monoclinic Y₅S₇ (C2/m) by r2SCAN => electron phonon coupling lambda 0.25, three lowest branches share of lambda 8 %, superconducting temperature 0.00 K, superconducting temperature anisotropic 0.00 K, Sommerfeld coefficient with phonon enhancement 4.2 mJ/(K² mol of formula units), states of both spins at Fermi level 0.12 per eV per atom
monoclinic Ag₅Sn (C2) by r2SCAN => interband ε2 (0.5 eV) 62, interband ε2 (0.75 eV) 92, interband ε2 (1 eV) 59, interband ε2 (1.25 eV) 34, interband ε2 (1.5 eV) 26, interband ε2 (2 eV) 13